We ran PET-OMat-S (machine-learned potential) on HfTiW2O10 in Pmm2 and found that its volume of the conventional unit cell is 180.9 Å³ and its number of formula units Z is 1.

We ran DFT (r2SCAN) on Cs3TaSnAs4 in C222, no. 21 and found that its unit cell volume (18 atoms) is 733.0 Å³.

When CdGa2S2Se2 in C2, no. 5 is calculated with DFT-PBEsol, the cell volume V is 331.5 Å³, the number of atoms in the cell is 14 and the volume per atom is 23.68 Å³.

When CaCuAuSn2 in P2/c, no. 13 is calculated with SevenNet-0 (machine-learned potential), the cell volume is 467.3 Å³ and the number of atoms in the cell is 20.

We ran DFT (LDA) on Al3B3P4As2 in P3m1, no. 156 and found that its volume of the conventional unit cell is 194.5 Å³ and its number of formula units Z is 1.

We ran hybrid DFT (HSE06) on Ac2S3 in Pnma, no. 62 and found that its unit cell volume is 552.0 Å³, its number of formula units Z is 4 and its volume per atom is 27.60 Å³.

We ran rigid-ion Morse (force field) on zircon (ZrSiO4) and found that its cell volume V is 262.0 Å³ and its number of formula units Z is 4.

We ran DFT-PBEsol on Sr2Ag2SiGe in P4mm, no. 99 and found that its volume of the unit cell is 143.5 Å³ and its number of formula units Z is 1.

When K3AgCl4 in Cmmm, no. 65 is calculated with optB88-vdW, the volume of the conventional unit cell is 441.3 Å³ and the number of atoms in the cell is 16.

When Au3Cu3Sn2 in R-3m is calculated with LAK, the unit cell volume (hexagonal axes) is 431.8 Å³ and the number of formula units Z is 3.

We ran DFT (r2SCAN) on Mo4PdAuN2 in P2/m, no. 10 and found that its cell volume (Z = 2) is 208.0 Å³.

When PtCuB in Fdd2, no. 43 is calculated with DFT (r2SCAN), the cell volume V is 581.3 Å³ and the number of formula units Z is 16.